Calculated properties

an estimate of Ce³⁺'s light (r2SCAN+U ΔSCF and a learned potential's force constants, scaled to measurement) gives AlLaI6 (P-1) an estimated Ce³⁺ 5d→4f emission energy of 3.07 eV.